Simulation summary

| formula | case | method | formation energy with the Fermi level at midgap [eV] |
|---|---|---|---|
| half-Heusler VRuSb | Sn_Sb defect, Δμ at the growth limit of lowest defect ΔHf | r2SCAN with HSE06 band edges | 0.50 |